Calculated properties

Q: What does DFT-r2SCAN give for Fe2NiPt4Cu [No. 99]?
A: The μ_0M_s is 0.93 T and the P(E_F) is -52 %.

Task: estimate the DFT-r2SCAN result for K2NpIr3O12 [No. 166].
Answer: μ_0M_s 0.024 T and P(E_F) -7 %

Q: What does r2SCAN+rVV10 give for RbFeNbTe3 [No. 11]?
A: The μ_0M_s is 0.13 T and the P(E_F) is 48 %.

Task: estimate the DFT-r2SCAN result for Li2LaGdF8 [No. 82].
Answer: μ_0M_s 0.52 T

Q: What does r2SCAN+rVV10 give for BaScAs [P4/nmm]?
A: The μ_0M_s is 0.099 T and the P(E_F) is 16 %.

Task: estimate the DFT-r2SCAN result for Sr8Sn2Si [No. 12].
Answer: μ_0M_s 0.10 T and P(E_F) 71 %

Q: What does r2SCAN+rVV10 give for NaBi2US6 [No. 146]?
A: The μ_0M_s is 0.045 T.

Q: What does DFT-r2SCAN give for Fr2Cu2F7 [No. 12]?
A: The μ_0M_s is 0.059 T.

Q: What does DFT-r2SCAN give for TaMnNi6 [P4/mmm]?
A: The μ_0M_s is 0.62 T and the P(E_F) is -34 %.